crystal & symmetry & functional & remark & result \\
\hline
CsTlCu$_2$Br$_4$ & I222, #23 & HSEsol & - & volume of the conventional unit cell (16 atoms) 540.7 Å³; volume per atom 33.79 Å³ \\
ZnZr$_2$Ti & P4/mmm, #123 & WC & - & volume of the conventional unit cell 75.41 Å³; number of atoms in the cell 4 \\
WHfS4 & Cmm2 & optB88-vdW & - & volume of the conventional unit cell (12 atoms) 244.2 Å³ \\
LiSrC$_3$O$_3$N$_3$ & C2/c, #15 & r²SCAN & - & volume of the conventional unit cell (88 atoms) 961.8 Å³ \\
TiSn$_3$O$_8$ & I-42m, #121 & LDA & - & volume of the conventional unit cell (Z = 2) 254.4 Å³ \\
KNaLi$_2$S$_2$ & P4mm, #99 & GGA-PBEsol & - & volume of the conventional unit cell 116.0 Å³; number of formula units Z 1 \\
B2 MgAg & Pm-3m & TPSS & - & volume of the conventional unit cell (2 atoms) 36.29 Å³ \\
Ti5Co6Cu & Immm & EAM (force field) & doubtful: it relaxed to a cell whose proportions differ from the given one's by over 8% & volume of the conventional unit cell 329.9 Å³; number of atoms in the cell 24 \\
NbCu$_3$ & Pm-3m, #221 & r²SCAN & doubtful & volume of the conventional unit cell (4 atoms) 55.41 Å³ \\
KTcCl$_3$ & C2/c, #15 & r2SCAN+rVV10 & - & volume of the conventional unit cell 982.8 Å³; number of formula units Z 8 \\
Ga2BC2 & I4/mmm & GGA-PBE & - & volume of the conventional unit cell (10 atoms) 113.4 Å³ \\
CoAl$_6$ & R-3m, #166 & r²SCAN & - & volume of the conventional unit cell (hexagonal axes) 310.3 Å³; number of formula units Z 3 \\
cubic aluminium antimonide & - & GGA-PBE & - & volume of the conventional unit cell (8 atoms) 242.1 Å³; volume per atom 30.26 Å³ \\
MoB$_2$ (molybdenum diboride) & P6$_3$/mmc, #194 & PET-OMAD-S (machine-learned potential) & - & volume of the conventional unit cell (Z = 2) 55.87 Å³ \\
In$_3$Ga$_2$AsSb$_4$ & R3m, #160 & vdW-DF-cx & - & volume of the conventional unit cell (hexagonal axes) 960.8 Å³; number of atoms in the cell 30 \\
Zr$_2$Co$_{12}$Si$_7$ & P-6, #174 & r²SCAN & - & volume of the conventional unit cell 250.1 Å³; number of formula units Z 1; volume per atom 11.91 Å³ \\